- La3BiO6 in Pm: r2SCAN meta-GGA volume of the unit cell 162.9 Å³, number of formula units Z 1, volume per atom 16.29 Å³
- ScGaN2 in C2/m: PET-OMAD-S (machine-learned potential) volume of the unit cell 165.8 Å³, number of formula units Z 4, volume per atom 10.36 Å³
- Zr3Nb2WN6 in No. 156: r2SCAN+SOC volume of the unit cell 134.4 Å³, number of atoms in the cell 12
- A15 Nb3Al in Pm-3n: r2SCAN meta-GGA volume of the unit cell 139.0 Å³, number of formula units Z 2
- Lu2ZrO5 in No. 2: r2SCAN meta-GGA volume of the unit cell (32 atoms) 414.7 Å³, volume per atom 12.96 Å³
- P15S2 in P21/c: r2SCAN+rVV10 volume of the unit cell 1444 Å³, number of atoms in the cell 68
- titania (TiO2) in No. 227: Buckingham (force field) volume of the unit cell 611.9 Å³, number of formula units Z 8, volume per atom 25.50 Å³
- YMg3Ru in No. 62: r2SCAN meta-GGA volume of the unit cell (20 atoms) 441.4 Å³, volume per atom 22.07 Å³
- ordered Al0.5Ga0.5P0.25As0.75 in No. 216: GGA-PBEsol volume of the unit cell 1418 Å³, number of atoms in the cell 64
- Sc2GeS4 in No. 46: r2SCAN meta-GGA volume of the unit cell 598.6 Å³, number of atoms in the cell 28, volume per atom 21.38 Å³
- RbYS2 in P-3m1: SOGGA volume of the unit cell 106.0 Å³, number of formula units Z 1
- Ca(OH)Cl·4H2O in P-1: r2SCAN+rVV10 volume of the unit cell 289.9 Å³, number of atoms in the cell 32, volume per atom 9.060 Å³
- NaTlGa2Te4 in No. 97: GGA-PBEsol volume of the unit cell 455.8 Å³, number of formula units Z 2, volume per atom 28.48 Å³
- sellaite (magnesium fluoride): GGA-PBEsol volume of the unit cell (6 atoms) 65.99 Å³
- Ti5Ni6Al in No. 71: PET-OMat-S (machine-learned potential) volume of the unit cell (24 atoms) 317.8 Å³, volume per atom 13.24 Å³
- CaZn2P2 in No. 164: PET-MAD-S 1.6 (machine-learned potential) volume of the unit cell (5 atoms) 95.22 Å³, volume per atom 19.04 Å³
- Fe3CoGa in R-3m: r2SCAN meta-GGA volume of the unit cell (hexagonal axes) 354.6 Å³, number of atoms in the cell 30, volume per atom 11.82 Å³
- Hf3Co2Pt2Si5 in No. 25: r2SCAN meta-GGA volume of the unit cell (12 atoms) 197.5 Å³
- AuGeTe2 in No. 25: r2SCAN+rVV10 volume of the unit cell (Z = 1) 98.00 Å³
- CaTaNO2 in No. 140: DFT-LDA volume of the unit cell (20 atoms) 233.4 Å³, volume per atom 11.67 Å³
- Y2ZnS4 in Fd-3m: rev-vdW-DF2 volume of the unit cell (Z = 8) 1311 Å³
- NiAl2 in No. 225: DFT-LDA volume of the unit cell 173.5 Å³, number of atoms in the cell 12
- Hg3Ga2O6 in No. 167: GGA-PBEsol volume of the unit cell (hexagonal axes, Z = 6) 1127 Å³, volume per atom 17.08 Å³
- NbMo2CN2 in P3m1: MACE-MPA-0 (machine-learned potential) volume of the unit cell (6 atoms) 62.87 Å³, volume per atom 10.48 Å³